{"formula": "InTeSe3", "sg": "P21/m", "xc": "r2SCAN+rVV10", "remark": "has imaginary modes", "minimum phonon frequency (negative if imaginary) [1/cm]": -112}
{"formula": "BaCr5Se8", "sg": "C2/m, no. 12", "xc": "DFT-r2SCAN", "remark": "has imaginary modes", "minimum phonon frequency (negative if imaginary) [1/cm]": -38, "largest phonon frequency in the Brillouin zone [1/cm]": 281}
{"formula": "SrCa2ZnSe4", "sg": "Cmcm, no. 63", "xc": "r2SCAN+rVV10", "remark": "has imaginary modes", "minimum phonon frequency (negative if imaginary) [1/cm]": -41, "largest phonon frequency in the Brillouin zone [1/cm]": 267, "frequency of the highest longitudinal optical (LO) mode at the Γ point [1/cm]": 267}
{"formula": "SiO2", "sg": "C2/m", "xc": "DFT-r2SCAN", "remark": "has imaginary modes", "minimum phonon frequency (negative if imaginary) [1/cm]": -66, "largest phonon frequency in the Brillouin zone [1/cm]": 1280, "frequency of the highest longitudinal optical (LO) mode at the Γ point [1/cm]": 1280}
{"formula": "Pb3Zr2TiO9", "sg": "P3m1", "xc": "DFT-r2SCAN", "remark": "has imaginary modes", "minimum phonon frequency (negative if imaginary) [1/cm]": -36, "largest phonon frequency in the Brillouin zone [1/cm]": 803, "frequency of the highest longitudinal optical (LO) mode at the Γ point [1/cm]": 794}
{"formula": "K3V3O8", "sg": "P-3m1, no. 164", "xc": "r2SCAN+U", "remark": "has imaginary modes", "minimum phonon frequency (negative if imaginary) [1/cm]": -19, "largest phonon frequency in the Brillouin zone [1/cm]": 1005, "frequency of the highest longitudinal optical (LO) mode at the Γ point [1/cm]": 1000}
{"formula": "SrNb2V2O11", "sg": "R-3m, no. 166", "xc": "DFT-r2SCAN", "remark": "has imaginary modes", "minimum phonon frequency (negative if imaginary) [1/cm]": -69, "largest phonon frequency in the Brillouin zone [1/cm]": 1029, "frequency of the highest longitudinal optical (LO) mode at the Γ point [1/cm]": 1029}
{"formula": "Ca3La4O9", "sg": "R3, no. 146", "xc": "DFT-r2SCAN", "remark": "has imaginary modes", "minimum phonon frequency (negative if imaginary) [1/cm]": -83, "largest phonon frequency in the Brillouin zone [1/cm]": 603}
{"formula": "natisite-type Li2TiGeO5", "xc": "DFT-r2SCAN", "remark": "has imaginary modes", "minimum phonon frequency (negative if imaginary) [1/cm]": -114, "largest phonon frequency in the Brillouin zone [1/cm]": 950, "frequency of the highest longitudinal optical (LO) mode at the Γ point [1/cm]": 932}
{"formula": "BiInV2O8", "sg": "P-3m1, no. 164", "xc": "DFT-r2SCAN", "remark": "has imaginary modes", "minimum phonon frequency (negative if imaginary) [1/cm]": -80, "largest phonon frequency in the Brillouin zone [1/cm]": 1008, "frequency of the highest longitudinal optical (LO) mode at the Γ point [1/cm]": 1007}
{"formula": "CaGa2SiO6", "sg": "C2/c, no. 15", "xc": "DFT-r2SCAN", "remark": "has imaginary modes", "minimum phonon frequency (negative if imaginary) [1/cm]": -23, "largest phonon frequency in the Brillouin zone [1/cm]": 1109, "frequency of the highest longitudinal optical (LO) mode at the Γ point [1/cm]": 1109}
{"formula": "barium titanium germanate", "sg": "P4bm, no. 100", "xc": "DFT-r2SCAN", "remark": "has imaginary modes", "minimum phonon frequency (negative if imaginary) [1/cm]": -52, "largest phonon frequency in the Brillouin zone [1/cm]": 941, "frequency of the highest longitudinal optical (LO) mode at the Γ point [1/cm]": 935}